Simulation summary

Calculations on orthorhombic VRuP2 in Pmc21 with r2SCAN yield a PDOS(E_F) of vanadium 3d orbitals per eV per atom of V of 0.96, a PDOS(E_F) of ruthenium 4d orbitals per eV per atom of Ru of 0.53 and a PDOS(E_F) of phosphorus 3p orbitals per eV per atom of P of 0.092. Calculations on SmNiB4 in I4/mmm with r2SCAN yield a PDOS(E_F) of samarium 5d orbitals per eV per atom of Sm of 0.43, a PDOS(E_F) of nickel 3d orbitals per eV per atom of Ni of 0.66 and a PDOS(E_F) of boron 2p orbitals per eV per atom of B of 0.14. Calculations on orthorhombic Ru5CuGa6 in Immm with r2SCAN yield a PDOS(E_F) of ruthenium 4d orbitals per eV per atom of Ru of 0.60, a PDOS(E_F) of copper 3d orbitals per eV per atom of Cu of 0.12, a PDOS(E_F) of gallium 4s orbitals per eV per atom of Ga of 0.010 and a PDOS(E_F) of gallium 4p orbitals per eV per atom of Ga of 0.11. Calculations on hexagonal TiNbAlC in P-6m2 with r2SCAN yield a PDOS(E_F) of titanium 3d orbitals per eV per atom of Ti of 0.65, a PDOS(E_F) of niobium 4d orbitals per eV per atom of Nb of 0.43, a PDOS(E_F) of aluminum 3p orbitals per eV per atom of Al of 0.12 and a PDOS(E_F) of carbon 2p orbitals per eV per atom of C of 0.034. Calculations on triclinic Cu2HgI5 in P1 with r2SCAN+U+rVV10 yield a PDOS(E_F) of copper 3d orbitals per eV per atom of Cu of 0.23, a PDOS(E_F) of mercury 5d orbitals per eV per atom of Hg of 0.011 and a PDOS(E_F) of iodine 5p orbitals per eV per atom of I of 0.31. Calculations on MoIr3 in P63/mmc with r2SCAN yield a PDOS(E_F) of molybdenum 4d orbitals per eV per atom of Mo of 0.64 and a PDOS(E_F) of iridium 5d orbitals per eV per atom of Ir of 0.45. With r2SCAN, we obtain for tetragonal Sc4ZrCo in P4/mmm a PDOS(E_F) of scandium 3d orbitals per eV per atom of Sc of 0.89, a PDOS(E_F) of zirconium 4d orbitals per eV per atom of Zr of 1.10 and a PDOS(E_F) of cobalt 3d orbitals per eV per atom of Co of 0.17. Calculations on monoclinic K3LaTh2Te6 in C2/m with r2SCAN+rVV10 yield a PDOS(E_F) of lanthanum 5d orbitals per eV per atom of La of 1.45, a PDOS(E_F) of lanthanum 4f orbitals per eV per atom of La of 0.14, a PDOS(E_F) of thorium 6d orbitals per eV per atom of Th of 1.57, a PDOS(E_F) of thorium 5f orbitals per eV per atom of Th of 0.50, a PDOS(E_F) of tellurium 5s orbitals per eV per atom of Te of 0.004 and a PDOS(E_F) of tellurium 5p orbitals per eV per atom of Te of 0.10.